formula & space group & case & functional & result & experiment \\
\hline
spinel mercury chromium selenide & - & - & DFT-LDA & lattice parameter along the a axis 10.571 Å & a = 10.743 Å (spinel) \\
BaAl$_{3}$ & Cmcm & spin-orbit: if heavy & DFT (r2SCAN) & logarithmic average phonon frequency ω$_{log}$ in r2SCAN, including any spin-orbit correction 12.2 meV; clean-limit London penetration depth (r2SCAN, with any spin-orbit correction) 95 nm; r2SCAN superconducting coherence length in the clean limit, including any spin-orbit correction 567 nm; relative spread of the superconducting gap over the Fermi surface (r2SCAN, with any SOC correction) 151 %; electron–phonon coupling constant times mean square phonon energy (r2SCAN, including any spin–orbit correction) 148 meV² & - \\
Na4Si23 & Pm-3n & (111) surface, ending in Si over 3 Si & DFT (r2SCAN) & WF 3.86 eV & - \\
Ti$_{2}$AgAu & Pmma & - & DFT (r2SCAN) & absorption cross section per particle volume (C$_{abs}$/V) for a small sphere immersed in water, 400 to 700 nm 15 μm²/μm³; absorption cross section per particle volume (C$_{abs}$/V) for a small sphere immersed in water, 700 to 1350 nm 3.6 μm²/μm³ & - \\
Ni$_{4}$GeSi$_{3}$ & P4mm & - & WC & theoretical bandgap energy 0.00 eV & - \\
Eu6IO12 & R-3 & - & DFT (r2SCAN) & iodine electric field gradient (V$_{zz}$) 0.77 ×10²¹ V/m²; EFG asymmetry (I) 0.00; I quadrupolar coupling constant C$_{Q}$ (absolute value) 12.8 MHz; I NQR frequency ν$_{NQR}$ (highest line) 3.83 MHz & - \\
KNaAl$_{2}$O(AsO$_{4}$)$_{2}$ & Pnma & at 300 kelvin & DFT (r2SCAN) & wavenumber below which vibrational modes carry 90% of the heat current 550 cm-1 & - \\
Ca$_{2}$Ir$_{2}$Sn & C2/c & - & DFT (r2SCAN) & real part of the dielectric constant at a wavelength of 633 nm 7.6; imaginary permittivity ε″ at 633 nm 14 & - \\
MnFe$_{2}$Al$_{3}$ & P4/mmm & at 4 gigapascals & DFT (r2SCAN) & net magnetic moment μ 0.58 μB/atom & - \\
Ti2ON2 & P1 & - & r2SCAN shifted to the HSE06 gap & theoretical absorption onset energy minus bandgap 0.28 eV; direct absorption onset at α = 10 μm⁻¹ 2.91 eV; α$_{dir}$(589 nm) 0.30 per μm; η$_{max}$ of an ideal 0.5 μm thick solar cell (direct transitions only) 15.1 % & - \\
Rh3Pt4 & Immm & - & DFT (r2SCAN) & lattice parameter along the a axis 2.748 Å; lattice constant b 3.878 Å; unit-cell edge length c 19.26 Å; density 17.62 g/cm^3; mean distance to the closest neighbouring atom 2.732 Å; shortest Rh–neighbor distance in the first coordination shell 2.725 Å & - \\
LaPd$_{2}$Ga$_{2}$ & P4/nmm & - & DFT (r2SCAN) & ρ × λ (worst axis) 32.7 ×10⁻¹⁶ Ω m² & - \\